Computed values

[r2SCAN meta-GGA] Sc2VRu5B2 (P4/mbm): states at the Fermi level per eV per atom of its element (Sc 3d) = 0.36, states at the Fermi level per eV per atom of its element (V 3d) = 0.60, states at the Fermi level per eV per atom of its element (Ru 4d) = 0.75, states at the Fermi level per eV per atom of its element (B 2p) = 0.21